r²SCAN gives RuNa2Br6 (space group No. 225) (remark: doubtful: the run may have ended in a false, metastable or unconverged electronic or spin state) a lowest optical phonon frequency at Γ (imaginary shown as negative) of -96.87 cm^-1.